First-principles data

With HSE, we obtain for CuIn2AsSe2 (I-4m2) a theoretical energy gap of 0.52 eV.
Calculations on Br3 Cl4 Cs8 F1 (C2/m) with r2SCAN+rVV10 yield a theoretical energy gap of 4.99 eV.
With revM11, we obtain for Al1 As1 B2 P2 (I4̄m2) (-1.5% biaxial strain in the (100) plane) a theoretical energy gap of 5.62 eV.
Calculations on In1 Sc1 Y1 (P4/nmm) with r²SCAN yield a theoretical energy gap of 0.00 eV.
Calculations on Mg3 Pb1 S1 Se2 Te1 (Cm) with evGW0@PBEsol yield a theoretical energy gap of 2.87 eV.
Calculations on Ba3 Ho2 P4 S16 (Pbcn) with LAK (remark: 4f levels left out) yield a theoretical energy gap of 2.96 eV.
Calculations on Mg1 P4 W1 Zn2 (I4̄2m) with HSE yield a theoretical energy gap of 0.00 eV.
Calculations on O9 Os2 Sr3 (R3̄m) with HSE yield a theoretical energy gap of 0.00 eV.
Calculations on a random alloy of Sr3VPO8 (R-3m) with HSE yield a theoretical energy gap of 5.39 eV.
With HSE, we obtain for a random alloy of Mo0.75W0.25Se2 (P63/mmc) a theoretical energy gap of 1.42 eV.
With DD-r2SCANH, we obtain for ordered Zn₀.₅Cd₀.₅S (P4̄m2) a theoretical energy gap of 3.05 eV.
With r2SCAN+D3(BJ), we obtain for C₁₂H₄F₄Cl₂O₂ (P1̄) a theoretical energy gap of 1.37 eV.
With HSE, we obtain for O9 Sc1 V3 (P2₁/m) a theoretical energy gap of 4.15 eV.
With DD-r2SCANH, we obtain for NaGeCl3 (R3c) (+2.25% biaxial strain in the (0001) plane, other dimensions held) a theoretical energy gap of 6.82 eV.
With r²SCAN, we obtain for La1 Pd1 Pt1 Sb2 (P4/nmm) a theoretical energy gap of 0.00 eV.
With HSE, we obtain for Cl8 Hg1 Mn3 (R3̄m) a theoretical energy gap of 3.26 eV.
With TM, we obtain for As3 Hf1 Hg1 La1 (P2₁/m) a theoretical energy gap of 0.00 eV.
With HSEsol+SOC, we obtain for Bi1 Cu1 O1 Te1 (P4/nmm) (+0.75% uniaxial strain along [100]) a theoretical energy gap of 0.20 eV. Measurements on unstrained Bi1 Cu1 O1 Te1 (P4/nmm) find a band gap of 0.4 eV (approximate value).
With GGA-PBEsol, we obtain for Mn5 Ti4 W1 (P4/mmm) a theoretical energy gap of 0.00 eV.
With r²SCAN, we obtain for Cu2 N1 V3 (P4₁32) a theoretical energy gap of 0.00 eV.
With HSE, we obtain for Ba1 Bi2 Ca1 Li2 (P3̄m1) a theoretical energy gap of 0.62 eV.
Calculations on LiSr2Mg2GaN4 (P21/m) with r²SCAN yield a theoretical energy gap of 2.41 eV.
With HSE, we obtain for Ba1 F6 Ti1 (R3̄m) a theoretical energy gap of 6.69 eV.
Calculations on Dy1 K1 O12 P4 (C2/c) with r²SCAN (remark: 4f levels left out) yield a theoretical energy gap of 6.29 eV.
Calculations on Cd1 Ge2 Li4 S8 Zn1 (Amm2) with rev-vdW-DF2 yield a theoretical energy gap of 2.15 eV.
With HSE, we obtain for Ir2S3 (R-3c) a theoretical energy gap of 2.03 eV.
Calculations on Hf2(BO4)(PO4) (I-4m2) with HSE yield a theoretical energy gap of 5.80 eV.
With HSE, we obtain for Ca10Ge6F (I-42m) a theoretical energy gap of 0.00 eV.
Calculations on ScBiS2 (C2/c) with vdW-DF-C09 yield a theoretical energy gap of 0.00 eV.
With r2SCAN+rVV10, we obtain for C₃₀H₁₆CuN₆O₂ (P1̄) a theoretical energy gap of 0.23 eV.
With r²SCAN, we obtain for Ga3 Pd1 (Pnma) a theoretical energy gap of 0.00 eV.
With r²SCAN, we obtain for Al1 Fe2 Mn1 (F4̄3m) a theoretical energy gap of 0.00 eV.